Computed values

When Li2Cu2O(SO4)2 (P42) is calculated with r2SCAN, the CBM effective mass is 8.90 m_e. When Ta18.4Al5.6Zr5.6Si1.6O68.8 glass is calculated with r²SCAN+rVV10 (remark: a learned potential made the glass; this method failed its lab check; its conductivities tend to be low), the Allen–Feldman thermal conductivity κ_AF at T = 600 K is 0.888 W/mK. We ran HSE12s+SOC on CaLaPd2As2 (P-3m1) (+3.6% uniaxial strain along [11-20], other dimensions held) and found that its electronic density of states near the Fermi level (within about 0.2 eV) is 0.236 states/eV per atom, its E_strain is 14.06 meV atom⁻¹ and its longitudinal stress in uniaxial tension (+) or compression (−) is 5.557 GPa. When electrons in BaS3 (P21212) is calculated with HSE06 with spin–orbit coupling, the Seebeck coefficient at 900 K and a carrier concentration of 1e+18 cm⁻³ is -588 μV K⁻¹, the Seebeck coefficient at 900 K and a carrier concentration of 1e+19 cm⁻³ is -391 μV K⁻¹, the Seebeck coefficient at 900 K and a carrier concentration of 1e+20 cm⁻³ is -205 μV K⁻¹ and the Seebeck coefficient at 900 K and a carrier concentration of 1e+21 cm⁻³ is -87 μV K⁻¹. When ordered Ba0.6Ca0.4 (No. 63) is calculated with r2SCAN, the elastic modulus c44 is 6.3 GPa, the elastic modulus c55 is 6.6 GPa and the elastic modulus c66 is 7.0 GPa. We ran HSE06 on Mg3HgO4 (No. 31) and found that its ε_∞ is 3.52, its index of refraction (n) is 1.88, its optical anisotropy Δn is 0.057, its sub-bandgap reflectance is 0.093 and its electronic part of the polarisability (α_el) is 11.4 Å³ per formula unit. We ran r²SCAN with HSE06 band edges on the Ga_Cu defect in AgCuGa2Se4 (No. 82) (in the growth environment that most promotes this defect) (remark: further charges may be stable) and found that its energy of defect formation with the Fermi level at the gap centre is 0.80 eV. We ran r²SCAN with HSE06 band edges on Pb on Bi's site in Ag2BiSbSe4 (Imma) (in the growth that favours it most) and found that its ΔE_f(q = 0) with the Fermi energy at the VBM is 0.16 eV and its ΔE_f(q = -1) with the Fermi energy at the VBM is 0.16 eV.